Computed values

rhombohedral B6 Ba2 Cd1 O12 [R$\bar{3}$, #148], temp. 300 K; r2SCAN; 100 × F$_{cubic}$/F$_{harmonic}$ at classical thermal displacements: 13
orthorhombic Cu1 Pt1 Y2 [Pmc2$_{1}$, #26]; r2SCAN; plasma energy ħω_p: 3.30 eV; RMS Fermi velocity: 3.90 ×10⁵ m/s; ρ$_{0}$ × λ: 18.6 ×10⁻¹⁶ Ω m²; smallest principal plasma frequency: 2.89 eV; largest principal value of ω$_{p}$: 3.71 eV; product of resistivity and electron mean free path along the most favourable axis: 14.4 ×10⁻¹⁶ Ω m²
monolayer In2Se3-tet stacked on monolayer WS$_{2}$; r²SCAN+rVV10; adhesion energy: 14.6 meV/Å^2; interlayer separation: 3.47 Å; interlayer dipole step: -0.00967 eV
P63/mmc Ti2AlC(0001) on Fm-3m HfB12(111); r²SCAN+rVV10; work of interfacial separation: 8.44 J/m^2; smallest cross-interface atomic separation: 2.37 Å; work function of Ti$_{2}$AlC minus that of HfB$_{12}$: -1.28 eV
tetragonal Ca1 Pt5 Sc4 [P4/mmm, #123]; r2SCAN; reflection dip wavelength λ$_{dip}$: 410 nm; reflectance at the dip: 18 %
triclinic Cu1 La4 Mn3 O12 [P$\bar{1}$, #2]; r²SCAN+U; first-neighbor distance r(Mn–O): 1.92 Å; first-neighbor distance r(Cu–O): 2.04 Å; first-neighbor distance r(La–O): 2.41 Å
monoclinic Se4 Sn1 Te1 [C2/m, #12]; r²SCAN+rVV10; atomic volume: 27.1 Å³/atom
orthorhombic C1 Ca2 O4 [Pnma, #62], lattice parameters set to Ca$_{2}$SiO$_{4}$ values; HSE06; calculated minimum direct energy gap: 5.029 eV
monoclinic S1 Te1 Zr1 [C2/m, #12]; r²SCAN+rVV10; reflectance at a wavelength of 450 nm: 29 %; reflectance at a wavelength of 550 nm: 42 %; reflectance at a wavelength of 633 nm: 46 %; reflectance at a wavelength of 650 nm: 46 %
hexagonal Ga3 Ir1 La3 Sn2 [P$\bar{6}$2m, #189]; r2SCAN (remark: metallic, and in good metals electrons carry most of the heat); bulk modulus divided by modulus of rigidity: 1.77; longitudinal sound velocity: 3.73 km/s; S-wave velocity V$_{S}$: 2.12 km/s; average sound velocity: 2.35 km/s; Θ$_{D}$: 240 K; minimum lattice thermal conductivity: 0.52 W/m·K
CuZnO2 [P3m1], +2% uniaxial strain along [1-100]; PBEsol; atomic volume: 11.5 Å³/atom
monoclinic Br1 Mg1 S2 Sb1 [C2/m, #12]; PET-OMat-S (machine-learned potential); atomic volume: 24.3 Å³/atom